Computed values

| compound | space group | system | theory | remark | result |
|---|---|---|---|---|---|
| (0001)-oriented CaHfGe2S6 surface | R3, rhombohedral | - | r2SCAN | - | surface energy 0.04 J/m2 |
| Rb3Y2ScSe6 | C2/m, monoclinic | - | r2SCAN + spin-orbit coupling | - | valence spin splitting 0.00 meV; valence spin splitting coefficient α 0.00 eV Å; conduction spin splitting 0.00 meV; conduction spin splitting coefficient α 0.00 eV Å |
| Zn2GeSiAs4 | I-42m, tetragonal | substitutional Ga on the Si site, substitution level 1/4 | WC | - | calculated gap between filled and empty levels 0.000 eV |
| Fe4Os | Fmmm, orthorhombic | double counting: fixed, kelvin: 600 | r2SCAN+DMFT at 600 K with a fixed double counting | - | magnetic ions' share of the states at the poorer edge of the gap by DMFT, taken as 0 if there is no gap or a wide band sets it 0.00 % |
| MnCu4Sn | F-43m, cubic | - | r2SCAN | - | volume 13.8 Å³/atom |
| SrAuZn2Si | I4mm, tetragonal | - | r2SCAN | - | absorption of a small sphere in water (400 to 700 nm) 14 μm²/μm³; absorption of a small sphere in water (700 to 1350 nm) 8.3 μm²/μm³ |
| HfTi2SnC | P4/mmm, tetragonal | - | r2SCAN | - | net moment 0.00 μB/atom |
| Sr(NO3)2 | Pa-3, cubic | substitutional Y on the Sr site | DD-RSH-CAM | - | transition level above valence band (+1/0) 6.04 eV; transition level below conduction band (+1/0) 3.22 eV; transition level above valence band (0/-1) 7.66 eV; transition level below conduction band (0/-1) 1.61 eV |
| Ba2Sr3Sb4 | P2_1/c, monoclinic | - | r2SCAN+rVV10 | - | calculated least direct gap 0.61 eV; calculated band gap with spin-orbit coupling 0.48 eV |
| InGaZnO4 (11-20) covered by CrB (010) | - | - | r2SCAN+rVV10 | this method failed a lab check: work of separation | work of separation 2.29 J/m² |
| BaAu2SnS4 | I222, orthorhombic | - | HSE06 + spin-orbit coupling | - | undoped Seebeck coefficient (a, 900 K) -481 μV/K; undoped Seebeck coefficient (b, 900 K) 258 μV/K; undoped Seebeck coefficient (c, 900 K) 1 μV/K |
| Ti2IrPdCu2Ga2 | P-4m2, tetragonal | 193Ir Mössbauer effect | r2SCAN | - | isomer shift against Ir metal (Ir) 1.06 mm/s |